Simulation summary

| formula | symmetry | method | result |
|---|---|---|---|
| NaCaTaSe2S2 | Pnma | r²SCAN+rVV10 | unit cell volume 775.3 Å³; number of atoms in the cell 28; volume per atom 27.69 Å³ |
| Nb5Ru | Cmmm | HISS | unit cell volume (Z = 2) 202.8 Å³; volume per atom 16.90 Å³ |